DFT (PBEsol) gives SrBa₃Cl₄Br₄ [I4mm] a conventional cell volume of 790.7 Å³, a number of formula units Z of 2 and a volume per atom of 32.94 Å³.
SCAN0 predicts that GaN [P4₂/mnm] has a conventional cell volume (Z = 4) of 93.56 Å³ and a volume per atom of 11.70 Å³.